Crystal	Space group	Theory	Result
rhombohedral Be₂EuLi₂Si₂	R3̄m	r²SCAN+rVV10	cell volume V (hexagonal axes) 338.9 Å³; number of atoms in the cell 21; volume per atom 16.14 Å³
rhombohedral Pb₂LiNaBr₆	R3	r²SCAN+rVV10	cell volume V (hexagonal axes) 918.0 Å³; number of formula units Z 3
tetragonal FeCu₂Ca₃N₄	P4̄m2	PBEsol	cell volume V 135.8 Å³; number of formula units Z 1
rhombohedral ordered InAs₀.₄P₀.₆	R3m	SCAN+rVV10	cell volume V (hexagonal axes) 791.7 Å³; number of atoms in the cell 30; volume per atom 26.39 Å³
trigonal HfSeTe	P3m1	PBE+D3(BJ)	cell volume V 79.68 Å³; number of atoms in the cell 3
triclinic NaFe₂HP₂O₈	P1̄	r²SCAN+U	cell volume V (Z = 2) 367.6 Å³
LaNi2Ge2	I4/mmm	PBEsol	cell volume V (Z = 2) 168.8 Å³
orthorhombic HgCs₂ClBr₃	Immm	r²SCAN+rVV10+SOC	cell volume V (Z = 2) 522.5 Å³; volume per atom 37.32 Å³
orthorhombic ZnS	Pnnm	r²SCAN+rVV10	cell volume V 161.4 Å³; number of formula units Z 4; volume per atom 20.18 Å³
hexagonal Ni₅EuH₃	P6mm	r2SCAN	cell volume V (9 atoms) 93.42 Å³; volume per atom 10.38 Å³
Bi4Se4I3Br	Pm	PET-OMAD-S (machine-learned potential)	cell volume V (12 atoms) 378.1 Å³
hexagonal In₃RuY₂	P6₃/mmc	r2SCAN	cell volume V (Z = 2) 269.5 Å³
cubic Co₂Yb	Fd3̄m	r2SCAN	cell volume V (Z = 8) 359.2 Å³
monoclinic TiCd₂GeO₆	P2₁/c	r2SCAN	cell volume V 212.6 Å³; number of atoms in the cell 20
rhombohedral HfAl₂MgO₆	R32	MACE-MPA-0 (machine-learned potential)	cell volume V (hexagonal axes, 30 atoms) 289.0 Å³
hexagonal AlNiPdTi	P6̄m2	PET-OMat-S (machine-learned potential)	cell volume V (Z = 2) 117.9 Å³
rhombohedral Zn₁₇ZrY	R3m	r2SCAN	cell volume V (hexagonal axes) 857.9 Å³; number of formula units Z 3
rhombohedral Sb₂STe₂	R3m	PBE+D3(BJ)	cell volume V (hexagonal axes, 15 atoms) 426.6 Å³
trigonal In₂Cd₂O₅	P3̄m1	PBE+D3(BJ)	cell volume V 120.7 Å³; number of atoms in the cell 9
monoclinic Sn₂ZnPb₃S₆	C2/m	SevenNet-l3i5 (machine-learned potential)	cell volume V 623.0 Å³; number of formula units Z 2; volume per atom 25.96 Å³
tetragonal CrCaN₂	P4/nmm	PBE	cell volume V (Z = 2) 99.60 Å³
orthorhombic CaGe₂O₅	-	r2SCAN	cell volume V (32 atoms) 347.2 Å³
tetragonal La₂AsS	P4/mmm	LDA	cell volume V 104.1 Å³; number of formula units Z 1; volume per atom 26.03 Å³
monoclinic WLa₂O₆	P2₁/c	r²SCAN+U	cell volume V 737.1 Å³; number of formula units Z 6